Calculations on Fe2CoNi (Cmcm) with PET-OMat-S (machine-learned potential) yield a conventional cell volume of 183.1 Å³ and a number of formula units Z of 4. Calculations on VAu<sub>3</sub> (P4/mmm, No. 123) with hybrid DFT (HSE06) (remark: not the ground state; doubtful) yield a unit cell volume of 65.41 Å³ and a number of atoms in the cell of 4. Calculations on Ni<sub>3</sub>Pd (Fm-3m, No. 225) with DFT-PBE yield a volume of the unit cell of 195.7 Å³ and a number of atoms in the cell of 16. Calculations on Ag<sub>3</sub>ZrS<sub>4</sub> (P-43m, No. 215) with r²SCAN+rVV10 yield a cell volume of 220.3 Å³, a number of atoms in the cell of 8 and a volume per atom of 27.54 Å³. Calculations on SrAu<sub>2</sub>GaAl (I-4m2, No. 119) with MACE-MPA-0 (machine-learned potential) yield a cell volume of 221.8 Å³ and a number of atoms in the cell of 10. Calculations on Ga<sub>2</sub>Se<sub>2</sub>S (Cm, No. 8) with rVV10 yield a cell volume (20 atoms) of 466.2 Å³. Calculations on Fe<sub>5</sub>Co<sub>3</sub>Ni<sub>2</sub> (Cmmm, No. 65) with DFT-PBE yield a volume of the unit cell (Z = 2) of 230.0 Å³. With DFT-PBE, we obtain for B2 YRh (Pm-3m) a conventional cell volume of 40.48 Å³ and a number of formula units Z of 1.